Calculated properties

* trigonal Na2RhO2F [P-3m1]: HSE06+BSE lowest dipole-allowed exciton energy 2.901 eV
* rhombohedral C4Cl3CoO4Pb [R3]: HSE06+BSE lowest dipole-allowed exciton energy 2.444 eV
* hexagonal SrNiO3 [P63/mmc]: HSE06+BSE lowest dipole-allowed exciton energy 2.809 eV
* tetragonal RuO4 [I-42m], at p = 6 GPa: HSE06+BSE lowest dipole-allowed exciton energy 2.935 eV
* rhombohedral CoAlO3 [R-3]: HSE06+BSE lowest dipole-allowed exciton energy 3.986 eV